First-principles data

r2SCAN predicts that BaSr2Nb6F20 (Cc) has a volume of 16.5 Å³ per atom.

r2SCAN gives Pd20Te7 (R-3) a rms displacement along one axis at 0 K (Pd) of 0.044 Å and a rms displacement along one axis at 0 K (Te) of 0.037 Å.

r2SCAN predicts that rhombohedral Sc$_2$AuAl$_3$ (R-3m, no. 166) has a width of hyperbolic range of 0.00 eV and a mean interband ε2 from 800 to 2500 nm of 30.

HSE06 predicts that Cs4TeS (P4/mmm) has a calculated band gap of 2.67 eV.

r²SCAN+rVV10 predicts that orthorhombic H$_2$Te$_2$O$_3$F$_4$ (Fdd2, no. 43) has an electrons per atom (filled shells, O 2p) of 5.0, a band centre from the valence band top (filled shells, O 2p) of -2.66 eV, an electrons per atom (filled shells, F 2p) of 5.6 and a band centre from the valence band top (filled shells, F 2p) of -2.77 eV.

r²SCAN+rVV10 gives a hexagonal AlN(10-10)/hexagonal LiO(10-10) stack a work of separation of 1.12 J/m², a shortest distance across of 1.84 Å and an interface dipole of 2.26 eV.

the Boltzmann equation for a metal (r²SCAN, scaled by Ziman's formula, with PBEsol's spin-orbit correction) gives Ta2Ge (Pnma) a phonon-limited resistivity at 77 K by Ziman's formula in r2SCAN, with any correction for spin-orbit coupling of 8.63 μΩ cm.

r²SCAN+rVV10 predicts that C12H10Br6CuN2O2 (P21/c) has a quadrupole coupling size (Cu) of 25.2 MHz, a highest NQR line (Cu) of 13.3 MHz, a field gradient Vzz (O) of 13.9 ×10²¹ V/m², a field gradient's asymmetry (O) of 0.84, a quadrupole coupling size (O) of 8.58 MHz and a highest NQR line (O) of 2.33 MHz.